Simulation summary

compound  space group  theory  absorption of a small sphere in water (400 to 700 nm) [μm²/μm³]  absorption of a small sphere in water (700 to 1350 nm) [μm²/μm³]
Hf6P2N  C2/m, #12  r2SCAN  14  5.6
MnNp2N3  Immm, #71  r2SCAN  13  6.0
Sc2HfCo3  P4/mmm, #123  r2SCAN  11  7.5
MnB2  Pmmn  r2SCAN  8.9  4.6
Sc3RhPd2  P4/mmm, #123  r2SCAN  27  7.2
Mg4AuBi  P4/mmm  r2SCAN  16  10
Y4CuZn3  P4/mmm, #123  r2SCAN  18  8.0
Ru2VGa  P4/mmm  r2SCAN  6.2  2.4
Pu3BiH3  Pm-3n, #223  r2SCAN  12  8.4
PdAlSi  F-43m  r2SCAN  24  3.8
Ca8Mg2Cu  C2/m, #12  r2SCAN  59  5.6
Sc8C4N  R-3m, #166  r2SCAN  16  5.5
ScTe  Fm-3m, #225  r2SCAN+rVV10  18  20
NiRhPdPt  I-4m2, #119  r2SCAN  11  2.5
Mg3Pd7P4  C2/m, #12  r2SCAN  20  6.7
PmTbIn2Te4  P2/m  r2SCAN+rVV10  4.5  0.40
Y2Pt4ZnSi3  P-4m2, #115  r2SCAN  23  7.0
ZrNb2Mo  Immm, #71  r2SCAN  12  4.3
AgAu5Sb6  C2/m, #12  r2SCAN  9.0  1.8
TiMn2B2  I4/mmm, #139  r2SCAN  10  3.7
BaZn4Ge3  P4/mmm, #123  r2SCAN  10  4.3
FeNiRh2  I4/mmm, #139  r2SCAN  9.1  2.3